## Cu4ZnCdGe2S2Se6 (space group Cm, monoclinic)
hybrid DFT (HSE06) results
unit cell volume: 700.2 Å³
number of formula units Z: 2
volume per atom: 21.88 Å³

## Hg2SSe (space group Cm, monoclinic)
vdW-DF-C09 results
conventional cell volume (24 atoms): 662.5 Å³
volume per atom: 27.60 Å³

## KTlO (space group C2/m, monoclinic)
N12 results
unit-cell volume: 285.4 Å³
number of atoms in the cell: 12

## CaSrTi2O6 (space group Amm2, orthorhombic)
PET-OMat-S (machine-learned potential) results
conventional cell volume: 243.7 Å³
number of atoms in the cell: 20